Calculated properties

Calculations on Pnma Sr2Si(100) on Fd-3m Ge(111) with r2SCAN+rVV10 with HSE06 band edges yield a valence-band offset (Sr₂Si minus Ge) of -0.398 eV and a conduction-band offset (Sr₂Si minus Ge) of -0.277 eV.

Calculations on an AlInP₂(100) [zincblende (110)]/AlInAs₂(100) [zincblende (110)] stack with r2SCAN+rVV10 with HSE06 band edges (remark: not checked against measurements) yield a valence-band offset (AlInP₂ minus AlInAs₂) of -0.59 eV and a conduction-band offset (AlInP₂ minus AlInAs₂) of 0.20 eV.